DFT-r2SCAN gives MoNi8 in I4/mmm, no. 139 a net magnetic moment μ of 0.2 μB/atom. r2SCAN+U and HSE06 gives Sr2FeAuO6 in C2/m, no. 12 a static relative permittivity of 25. DFT-r2SCAN gives Fe7Ir in P4/mmm a real relative permittivity (n² − k²) at 633 nm of -2.2 and an Im(ε) at 633 nm of 21. DFT-r2SCAN predicts that TaV2Ni6Hg3 in Cmmm (on the lattice of TaV2Ni6Zn3) has an elastic Debye temperature θD of 369.4 K. DFT-HSE06 gives Mg7CdO8 in R-3m a net magnetic moment μ of 0.0 μB/atom. DFT-r2SCAN predicts that Ba5AgIn4 in P4/mmm has an imaginary part of the interband dielectric function at 0.5 eV of 54, an imaginary part of the interband dielectric function at 0.75 eV of 35, an imaginary part of the interband dielectric function at 1 eV of 25, an imaginary part of the interband dielectric function at 1.25 eV of 17, an imaginary part of the interband dielectric function at 1.5 eV of 17 and an imaginary part of the interband dielectric function at 2 eV of 13. DFT (LDA) predicts that the LaPdSi (110) surface in I41md, no. 109 (12.0 Å thick film) (remark: doubtful: it includes the strain energy of another functional's geometry) has a surface energy σ of 1.3 J/m². r2SCAN50 gives ZrSn3S7Se in P3m1 (+2.25% shear strain between [11-20] and [1-100]) a calculated direct band gap of 4.329 eV.